Simulation summary

AgHg2AlS4 (I-42m) by a thermal average over PBEsol's bands (fitted to HSE06's, with spin-orbit coupling) -> electron conductivity effective mass (HSE06) 0.179 m0
defect chalcopyrite CdGa2Te4 by a thermal average over PBEsol's bands (fitted to HSE06's, with spin-orbit coupling) -> electron conductivity effective mass (HSE06) 0.172 m0
InSiO3 (P-31m, #162) by a thermal average over PBEsol's bands (fitted to HSE06's) -> electron conductivity effective mass (HSE06) 0.364 m0